- MgTi₅N₆ (space group C2/m, no. 12): r2SCAN net magnetic moment 0.0 μB per atom